formula	symmetry	system	functional	volume per atom [Å3/atom]
K4Na2Li2TeSe3	Fmm2	-	optB88-vdW	28.1
Mg0.75Mn0.25Se	F-43m	random alloy	r2SCAN+rVV10	25.7